Simulation summary

formula	symmetry	theory	unit-cell volume [Å³]	number of formula units Z	volume per atom [Å³]
Ga₂In₂SSe₃	No. 156	PBE+D3(BJ)	208.3	1	26.04